Simulation summary

crystal  space group  method  cell volume (36 atoms) [Å³]
Rb4Pd3Ni3S8  C2  GGA-PBE  891.7